First-principles data

| Crystal | Space group | Theory | Superconducting critical temperature T$_{c}$ (isotropic Migdal–Eliashberg, r2SCAN) [K] |
|---|---|---|---|
| BaNb$_{7}$O$_{9}$ | P4/mmm | isotropic Eliashberg theory in r2SCAN | 0.0 |
| Ca$_{3}$Sn$_{5}$ | Cmcm | isotropic Eliashberg theory in r2SCAN | 0.9 |